Measured properties

## FeO (rock-salt, cubic, Fm-3m, 8 atoms per cell, 300 K, stoichiometric FeO)
Measured results
cell volume: 81.3 Å³, or 10.16 Å³ per atom

## Rb2KFeF6 (elpasolite, Fm-3m, Z = 4)
Measured results
cell volume: 697.6 Å³, or 17.44 Å³ per atom

## Ti2Li(PO4)3 (rhombohedral, R-3c, hexagonal axes, Z = 6)
Measured results
cell volume: 1316 Å³, or 12.18 Å³ per atom

## CuInSe2 (chalcopyrite, I-42d, Z = 4)
Measured results
cell volume: 386.9 Å³, or 24.18 Å³ per atom